First-principles data

Ir$_2$O$_2$F$_3$, slab cut parallel to the (001) plane, ~11 Å thick, indexed on the ordered crystal's axes, outermost F replaced by Br by DFT-r2SCAN (remark: doubtful) => work function 6.27 eV
tetragonal YTi$_4$Mn$_2$ [I4/mmm, tetragonal], (001) face by DFT-r2SCAN => work function 2.59 eV
tetragonal TaNbSi$_2$As$_2$ [P4mm, tetragonal], (101) face, top layer a half-occupied layer of As, then As by DFT-r2SCAN => work function 4.88 eV
hexagonal Sc$_5$Pb$_3$ [P6$_3$/mcm, hexagonal], (10-10) face by DFT-r2SCAN => work function 4.58 eV
hexagonal TiNb$_3$S$_6$ [P6$_3$22, hexagonal], (10-11) face, top layer S, then Nb, S, Nb, S, S, Nb, S and Ti by DFT-r2SCAN => work function 4.17 eV
hexagonal Sc$_2$SbTe [P6$_3$/mmc, hexagonal], (10-12) face by r2SCAN+rVV10 => work function 2.98 eV
orthorhombic Pt$_3$B [Imm2, orthorhombic], (011) face, top layer Pt, then B by DFT-r2SCAN => work function 5.22 eV
VAuGa [P4/nmm], (101) surface, ending in Ga over V by DFT-r2SCAN => work function 4.05 eV
La3Ni13B2 [P6/mmm], (0001) surface, ending in 3 Ni over LaB2 by DFT-r2SCAN => work function 4.88 eV
rhombohedral SrPdCuAl [R3m, rhombohedral], (10-14) face, top layer a half-occupied layer of Cu, then SrAl by DFT-r2SCAN => work function 3.16 eV
TiNbV [P4/nmm], (110) surface, 4.5 Å film by r2SCAN+rVV10 => work function 4.50 eV
hafnium tin carbide MAX phase, (10-11) face, top layer Sn, then Hf and C by DFT-r2SCAN => work function 3.88 eV
BaPdPtSn2 [P4/nmm], (001) surface, ending in half a plane of Ba over Sn by DFT-r2SCAN => work function 1.97 eV
monoclinic Mg$_2$Pd$_2$In$_3$ [C2/m, monoclinic], (100) face, 4.6 Å thin film by MS1 => work function 3.89 eV
monoclinic Ni$_4$AlGe$_3$ [Cm, monoclinic], (010) face, non-spin-polarized by DFT-r2SCAN => work function 4.73 eV
Y3As2P [P-3m1], (10-12) surface, ending in Y3As2P over Y3As2P by DFT-r2SCAN => work function 3.95 eV
tetragonal Zr$_2$Ga [I4/mcm, tetragonal], (100) face, top layer a half-occupied layer of Ga, then Zr by DFT-r2SCAN => work function 3.96 eV
tetragonal SnMoO$_4$ [I4$_1$md, tetragonal], (101) face, top layer a half-occupied layer of O, then SnO$_2$, O and Mo by DFT-r2SCAN => work function 4.55 eV
hexagonal TaCo$_3$ [P6$_3$/mmc, hexagonal], (10-10) face, 8.8 Å thin film by DFT-HSE06 => work function 4.66 eV
hexagonal Zr$_5$ZnSb$_3$ [P6$_3$/mcm, hexagonal], (0001) face, top layer ZrZn (out of Zr$_2$Zn), then Zr$_3$Sb$_3$ by DFT-r2SCAN => work function 3.33 eV
Ru2NiCu [P4/mmm], (110) surface, 9.0 Å film by vdW-DF3-opt2 => work function 5.12 eV
AgCo$_2$NiF$_8$, slab cut parallel to the (010) plane, ~10 Å thick, indexed on the ordered crystal's axes, outermost F replaced by Br by DFT-HSE06 => work function 6.99 eV
orthorhombic Y$_3$ZrN$_4$ [Cmmm, orthorhombic], (201) face, top layer Y$_3$ZrN$_4$, then Y$_3$ZrN$_4$ by DFT-r2SCAN => work function 1.83 eV
monoclinic HfZrS$_2$Te$_2$ [P2/m, monoclinic], two-dimensional crystal, layer count 1 by HSE06+D3(BJ) (remark: doubtful: the run may have ended in a false, metastable or unconverged electronic or spin state) => work function 5.03 eV